DFT results

Formula	Symmetry	System	Functional	E_vac − E_VBM (HSE06) [eV]	Electron affinity χ of the lowest-energy surface calculated with HSE06 [eV]
CuGeInS4	I-4, tetragonal	(100) surface	HSE06, as a correction to r2SCAN+rVV10	7.03	4.59